DFT results

| formula | space group | method | result |
|---|---|---|---|
| tetragonal Na$_{2}$TiGeO$_{5}$ | P4/nmm, #129 | DFT-r2SCAN | calculated band gap E$_{g}$ 3.86 eV |
| tetragonal W$_{2}$TaB$_{2}$ | P4/mbm, #127 | DFT-r2SCAN | crystal density 16.02 g/cm3; average nearest-neighbor distance 2.226 Å; cell parameter a 6.097 Å; unit-cell edge length c 3.180 Å; mean distance between the tantalum site and the 4 closest atoms 2.457 Å |